Calculated properties

Calculations on Ge at the As position in orthorhombic As₂O₅ (4a site at (0.12, 0.65, 0.9)) with r²SCAN with HSE06 band edges yield a ZPL energy for electron capture by the 0 charge state of 2.23 eV, a reorganisation energy λ for electron capture by a centre of charge 0 of 1.23 eV, a mean phonon energy ħω for electron capture at q = 0 of 63 meV, a lower limit of the Huang-Rhys parameter for electron capture at q = 0 of 19.4, a classical electron capture barrier ΔE_b (initial charge 0) of 0.20 eV and an emission maximum assuming radiative electron capture by a center of charge 0 of 1.00 eV.
Calculations on C14H30O22S2Zn (P-1) with r²SCAN+rVV10 yield a conduction-band effective mass along b of 3.3 m_0 and an electron eff. mass (8° off the (100) normal) of 11 m_0.
Calculations on BaLa2MnSe5 (I4/mcm) (at 300 K) with r²SCAN+rVV10 yield a cubic anharmonicity of the forces at classical thermal amplitudes as a percentage of the harmonic term of 19, a 4ph percentage of the scattering rate of heat-carrying modes of 14 and a percentage of lattice thermal conductivity from wave-like tunnelling of 19.
With optB88-vdW, we obtain for LaCuAl3 (I4mm) an electronic DOS in a window of about ±0.2 eV centered on the Fermi energy of 0.294 states/eV per atom.
With PET-MAD-S 1.6 (machine-learned potential), we obtain for BaCaAu₂Sb₂ (No. 164) a G_H of 30.07 GPa, a VRH Young's modulus of 76.10 GPa, a stiffness matrix element C11 of 125.7 GPa, a stiffness matrix element C12 of 54.23 GPa, a stiffness matrix element C13 of 24.53 GPa and a stiffness matrix element C33 of 66.08 GPa.
With DFT (r2SCAN), we obtain for Ti₉Ta₄Al₁₁ (No. 65) a Θ_CW of 154 K.
With DFT (r2SCAN), we obtain for the Y₂PdSi₂ (001) surface (No. 12) (top layer Y, then Pd) an electron work function of 2.69 eV.
With DFT (r2SCAN), we obtain for Nd₂Ni₁₂P₇ (No. 174) a modulus of rigidity (G) of 77.9 GPa, a tensile modulus of 204 GPa, a Poisson's ratio of 0.31, a theoretical density of 7.61 g cm⁻³, a bulk modulus (K) of 176 GPa and a universal anisotropy index A^U of 0.03.
Calculations on B₃N₂P (No. 44) with hybrid DFT (HSE06) yield a computed direct gap E_g,dir of 1.480 eV.
With DFT (r2SCAN), we obtain for KBaBAs₂O₈ (No. 9) a bulk modulus K of 56 GPa.
With SevenNet-0 (machine-learned potential), we obtain for Li₃PSe₄ (No. 121) a lowest q = 0 optical phonon frequency ν_opt (minus sign if imaginary) of 42.56 cm^-1.
With DFT (r2SCAN), we obtain for Sr₂Ni₄InSb₃ (No. 115) a theoretical density of 7.22 g cm⁻³.
Calculations on MnSc₂HfS₆ (No. 146) with DFT (r2SCAN) yield a root-mean-square displacement of Mn along one axis at 298 K of 0.108 Å, a root-mean-square displacement of Sc along one axis at 298 K of 0.090 Å, a root-mean-square displacement of Hf along one axis at 298 K of 0.084 Å and a root-mean-square displacement of S along one axis at 298 K of 0.091 Å.
With DFT (r2SCAN), we obtain for Mg2CuZn3 (R-3m) a bare Drude plasma energy of 6.51 eV, a minimum unscreened plasma energy over polarizations of 6.41 eV, an energy of the lowest plasmon mode of 12.21 eV, a plasmonic quality factor −ε_1/ε_2 at 633 nm of 0.68, a solar-weighted absorptance of an optically thick sample of 26 % and a VLT (10 nm film) of 14 %.
In experiments on the interface of ZnO with HfO2, the conduction band offset is 2.29 eV (HfO2's edge is the higher). Calculations on Pca21 HfO2(100) on P63mc ZnO(10-10) with r²SCAN+rVV10 with HSE06 band edges yield an E_v(HfO₂) - E_v(ZnO) of -1.19 eV and an E_c(HfO₂) - E_c(ZnO) of 2.33 eV.
Calculations on MgLa2CoC (P4/mmm) (at 6 GPa) with hybrid DFT (HSE06) yield a volume per atom of 20.3 Å³/atom.
Calculations on Ca₃MnP₃ (No. 44) with DFT (r2SCAN) yield a μ_0M of 0.29 T and a spin polarisation at the Fermi level of 100 %.
Calculations on a Ca vacancy in Ca₆GaN₅ (No. 193) with r²SCAN with HSE06 band edges (remark: further charges may be stable) yield an unpaired-spin count for q = +4 of 0.00, an unpaired-spin count for q = +3 of 1, an unpaired-spin count for q = +2 of 0.00 and an unpaired-spin count for q = -2 of 0.00.
With DFT (r2SCAN), we obtain for NbPd₈Zn₂ (No. 12) an electronic DOS at the Fermi energy of 0.58 per eV per atom.
Calculations on In₂Bi (No. 194) with r²SCAN+rVV10 yield a theoretical density of 8.58 g cm⁻³, a cohesion energy of 2.59 eV/atom and a DOS at the Fermi level of 0.42 per eV per atom.
Calculations on Zr₆IrCu₅ (No. 65) with DFT (r2SCAN) yield an Ir local moment of -0.10 Bohr magnetons.
Calculations on Ti₂SiC (No. 123) (+1% [100] uniaxial strain, lateral dimensions fixed) with hybrid DFT (HSE06) (remark: without LO-TO splitting) yield a maximum zone-center phonon frequency (no LO-TO splitting) of 550 cm^-1.
Calculations on Sc₂Ga (No. 194) with DFT (r2SCAN) yield a mean interband ε″ (800–2500 nm) of 23.
With DFT (r2SCAN), we obtain for Zr6RuZn (I4/mmm) a wavelength of the dip in reflectivity of 400 nm and a reflectance at the dip of 51 %.
Calculations on the Rh(111)/1L-ZrS₂ junction with r²SCAN+rVV10 (remark: the sheet didn't stay whole) yield an unrelaxed work of adhesion of 2.41 J m⁻², a monolayer–substrate separation of 2.00 Å, a WF of the contact of 5.21 eV and a vacuum level shift on adding the 2D layer of 0.141 eV.
With r²SCAN+rVV10, we obtain for a-IGZO (Ga:In:Zn = 40:32:28) (remark: a learned potential made the glass; this method failed its lab check; its conductivities tend to be low) an AF thermal conductivity at 600 K of 0.842 W/mK.
Calculations on HoRh₃B₂ (No. 191) with DFT (r2SCAN) yield a Ho 5d PDOS at E_F (states/eV/Ho atom) of 0.29, a Rh 4d PDOS at E_F (states/eV/Rh atom) of 0.38 and a B 2p PDOS at E_F (states/eV/B atom) of 0.21.
With Boltzmann equation in PET-MAD, on a structure that the potential relaxed and DFT didn't, we obtain for Mg₂BN₂Br (No. 166) (temperature: 300) an off-diagonal fraction κ_OD/κ_L at 300 K (phonon Boltzmann transport, MLFF) of 1.98 %, a fractional four-phonon scattering rate Γ_4/Γ_tot of heat-carrying phonons at 300 K from the Boltzmann transport equation (BTE) using an ML interatomic potential of 12.6 %, a phonon mean free path at which the normalized cumulative κ_L reaches 0.5 (BTE with an MLFF, T = 300 K) of 10.3 nm, a BTE-calculated a-axis lattice thermal conductivity κ_L at T = 300 K using a machine learning potential (MLP) of 10.27 W/mK, a lattice thermal conductivity κ_b at 300 K from BTE calculations with an ML potential of 10.27 W/mK and a c-axis phonon thermal conductivity κ_ph at T = 300 K (Boltzmann transport equation, MLFF) of 5.72 W/mK.
With DFT (r2SCAN), we obtain for Ag2AlSnS4 (I-4) a resistivity × MFP, worst axis of 228 ×10⁻¹⁶ Ω m² and a spin polarization P of the electric current of -49 %.
Calculations on Mg₃Nb₆O₁₁ (No. 164) with r²SCAN shifted to the HSE06 gap yield a RI (long-wavelength limit) of 2.79, an ε_inf of 7.81, a refractive index n (λ = 589 nm) of 3.03, a long-wavelength Δn of 0.183, an optical anisotropy Δn (589 nm) of 0.230 and a direct absorption onset at α = 1 μm⁻¹ of 1.69 eV.
Calculations on R-3m Al4C3(0001) on Fm-3m GeTe(100) with r²SCAN+rVV10 yield a work of separation W_sep of 0.564 J m⁻², a minimum interfacial distance of 2.17 Å and an interfacial dipole shift of -0.406 eV.
Calculations on BaCoTaO₅ (No. 15) with r²SCAN+U (remark: has imaginary modes) yield a maximum imaginary frequency in the phonon spectrum (given as negative) of -93 cm^-1 and an ω_max of 893 cm^-1.